Simulation summary

With r²SCAN, we obtain for a (110)-oriented surface of Mn-Au compound Mn₃Au₄ (No. 139) (film thickness 11.7 Å) (remark: not the ground state) a surface energy per unit area of 1.0 J/m^2. With HSE, we obtain for a gallium antisite on the magnesium site (Ga_{Mg}) in copper magnesium gallium selenide CuMg₂GaSe₄ (No. 121) (remark: further charges may be stable) an ε(1+/0) − Ev of 2.18 eV and an Ec − ε(1+/0) of 0.03 eV. With HSE, we obtain for Cs₃Pu₃SbS₈ (No. 166) a calculated band gap in one spin channel of 2.86 eV. With r²SCAN+rVV10, we obtain for Ac2HgO2 (I4/mmm) an EFG Vzz (Ac) of 8.48 ×10²¹ V/m², an asymmetry parameter η of the Ac EFG tensor of 0.00, an EFG Vzz (O) of 0.59 ×10²¹ V/m², an asymmetry parameter η of the O EFG tensor of 0.00, a magnitude of e²qQ/h at the O site of 0.364 MHz and an O NQR frequency ν_NQR (highest line) of 0.109 MHz.